crystal, symmetry, functional, result
Rb2SnBr6, P-3m1, r²SCAN+rVV10, cell volume V 298.6 Å³; number of atoms in the cell 9
Zr3Ni6As5, "Pmmn, no. 59", r²SCAN, cell volume V (28 atoms) 406.6 Å³
Zn4SSe3, "Cm, no. 8", Stillinger-Weber (force field), cell volume V 353.2 Å³; number of formula units Z 2; volume per atom 22.07 Å³
Cu2HgAl2S5, Cm, r²SCAN, cell volume V 393.4 Å³; number of formula units Z 2
tetragonal NaTaO3, P4/mbm, PET-MAD-S 1.6+D3(BJ) (machine-learned potential), cell volume V 117.4 Å³; number of formula units Z 2; volume per atom 11.74 Å³
CaHF (calcium hydride fluoride), "P4/nmm, no. 129", SevenNet-l3i5 (machine-learned potential), cell volume V 82.35 Å³; number of atoms in the cell 6
KLi2AcAs2, "C2/m, no. 12", HSE, cell volume V (Z = 2) 311.0 Å³; volume per atom 25.92 Å³
BaCu3O4, "Cmmm, no. 65", r²SCAN+U, cell volume V 239.4 Å³; number of formula units Z 2
wurtzite gallium(III) nitride, "P63mc, no. 186", GFN1-xTB (tight binding), cell volume V 51.85 Å³; number of formula units Z 2
Sr3PbS4, "P4/mmm, no. 123", mBEEF, cell volume V (Z = 1) 222.2 Å³; volume per atom 27.77 Å³
W2Mo2SeS7, "Cm, no. 8", PBE+D3(BJ), cell volume V 423.1 Å³; number of formula units Z 2
YbTiWO6, "P4mm, no. 99", SevenNet-l3i5 (machine-learned potential), cell volume V 117.6 Å³; number of atoms in the cell 9; volume per atom 13.07 Å³
La2ScHf, "Pmm2, no. 25", GGA-PBEsol, cell volume V 110.2 Å³; number of formula units Z 1
AgPbRu2O7, "Imma, no. 74", r²SCAN, cell volume V (44 atoms) 528.9 Å³
Cs2Ba2PAs, "P4mm, no. 99", LAK, cell volume V (6 atoms) 271.8 Å³
Ti2FeAl, P4/mmm, GGA-PBE, cell volume V 59.00 Å³; number of formula units Z 1; volume per atom 14.75 Å³